Simulation summary

With r2SCAN meta-GGA, we obtain for Nd6Mg23Si (Fm-3m) a cell volume V of 3043 Å³, a number of formula units Z of 4 and a volume per atom of 25.36 Å³.

With r2SCAN+U, we obtain for BaCrSbO6 (P312, #149) a unit-cell volume of 132.4 Å³, a number of formula units Z of 1 and a volume per atom of 14.71 Å³.

With DFT (PBE), we obtain for CsGaSn5 (I-4m2, #119) a volume of the conventional unit cell of 526.0 Å³ and a number of formula units Z of 2.

Calculations on U4SbPN4 (Cmmm, #65) with SOGGA yield a unit cell volume (20 atoms) of 327.5 Å³.

With DFT (PBEsol), we obtain for D019 MoIr3 a conventional cell volume of 113.7 Å³ and a number of atoms in the cell of 8.

With r2SCAN meta-GGA, we obtain for SbB3O6 (C2) a cell volume V (Z = 2) of 219.9 Å³.

With r2SCAN+rVV10, we obtain for MnReO2Cl4 (I4/m) a unit cell volume (16 atoms) of 329.4 Å³.

Calculations on Zr (Fm-3m) with DFT (PBEsol) yield a unit cell volume of 88.90 Å³, a number of atoms in the cell of 4 and a volume per atom of 22.22 Å³.

With LC-ωPBE, we obtain for LaCu2BiO2Se2 (P4mm, #99) a unit-cell volume (8 atoms) of 138.6 Å³ and a volume per atom of 17.32 Å³.

Calculations on Ga4N3P (R3m, #160) with r2SCAN+rVV10 yield a unit-cell volume (hexagonal axes) of 318.8 Å³, a number of formula units Z of 3 and a volume per atom of 13.28 Å³.

Calculations on ScBiO2Se (Cmcm, #63) with SevenNet-0 (machine-learned potential) yield a unit cell volume of 343.6 Å³ and a number of formula units Z of 4.

Calculations on HoIr2Si2 (P4/nmm) with r2SCAN meta-GGA yield a cell volume V of 164.3 Å³, a number of formula units Z of 2 and a volume per atom of 16.43 Å³.